Task: estimate the Boltzmann equation in PET-MAD, on a structure that the potential relaxed and DFT didn't result for Rb2Pb2O3 in I2_13 (temperature: 300).
Answer: average lattice thermal conductivity at room temperature from the Boltzmann transport equation with a machine-learned potential 0.83 W/m·K, lattice thermal conductivity along the most conductive direction at room temperature from the Boltzmann transport equation with a machine-learned potential 0.83 W/m·K, lowest directional lattice thermal conductivity at room temperature from the Boltzmann transport equation with a machine-learning interatomic potential 0.83 W/m·K, anisotropy factor κ_lat(max)/κ_lat(min) at room temperature from the BTE with MLIP force constants 1.00, κ_L,avg (300 K, isotopically pure, BTE, MLIP) 0.83 W/m·K and mode-averaged relative phonon linewidth ⟨Γ/ω⟩ (MLFF + BTE, 300 K) 7.27 %

Task: estimate the r2SCAN+rVV10 result for a (103)-oriented surface of Cu2MgSnTe4 in I-4 (outermost layer Te, subsurface Mg and, on the other side, outermost layer Sn, subsurface Te).
Answer: average surface energy 0.56 J m⁻² and directionally averaged mean tensile surface stress f 0.7 N/m

Q: What does DFT (r2SCAN) give for Fe6NiPt in Cmmm?
A: The avg. Bader vol. (Fe) is 11.2 Å^3, the avg. Bader vol. (Ni) is 12.4 Å^3 and the avg. Bader vol. (Pt) is 18.8 Å^3.

Task: estimate the DFT (r2SCAN) result for Y2Au on AlSb(001).
Answer: γ_int -0.34 J m⁻²

Task: estimate the DFT (r2SCAN) result for Ba2W2N5 in C2/m.
Answer: shear modulus μ 52 GPa and Young modulus 133 GPa

Q: What does rev-vdW-DF2 give for HfTaGaC in P-3m1 (remark: doubtful: it includes the strain energy of another functional's geometry)?
A: The ΔH_f is -0.69 eV/atom.

Task: estimate the DFT (r2SCAN) result for CaMnRhAs2 in I-4m2.
Answer: number of 4p electrons per arsenic atom in filled states 4.0 and band center ε_4p − E_F of occupied As states -4.02 eV

Task: estimate the DFT (r2SCAN) result for the 99Ru Mössbauer spectrum of HfRuGa in P-62m.
Answer: average isomer shift relative to Ru metal -0.11 mm/s